| Formula | Symmetry | Functional | Result |
|---|---|---|---|
| BaLaNi2Ru2Ge4 | C222 | PBEsol | cell volume 369.8 Å³; number of formula units Z 2 |
| CaIrIn4 | Pmma | r2SCAN | cell volume (Z = 2) 278.0 Å³; volume per atom 23.17 Å³ |
| BaCuEr2O5 | No. 62 | PBE | cell volume 493.2 Å³; number of formula units Z 4 |
| Mo4AlSn | I422 | MACE-MPA-0 (machine-learned potential) | cell volume 197.3 Å³; number of formula units Z 2 |